Simulation summary

| Crystal | Symmetry | Method | Result |
|---|---|---|---|
| Al5 Cs1 S8 | C2/m | r²SCAN | unit cell volume (28 atoms) 542.8 Å³ |
| HgIn2S4 thiospinel | - | HSEsol | cell volume 1266 Å³; number of atoms in the cell 56 |
| La1 Ni1 O3 | Pm-3m | r²SCAN | cell volume V (Z = 1) 55.65 Å³ |
| Y3FeAg | P21/m | r²SCAN | cell volume 253.6 Å³; number of formula units Z 2 |
| Cd1 La1 Zn1 | P63/mmc | GGA-PBEsol | volume of the conventional unit cell 140.5 Å³; number of formula units Z 2; volume per atom 23.42 Å³ |
| YbPO4 | I41/amd | HSEsol | unit cell volume 273.1 Å³; number of atoms in the cell 24 |
| Nb2Ru5Ir | Pmmm | PET-OMat-S (machine-learned potential) | conventional cell volume (8 atoms) 119.1 Å³ |
| Xe | Fm-3m | PET-OMat-S+D3(BJ) (machine-learned potential) | unit cell volume (4 atoms) 251.2 Å³ |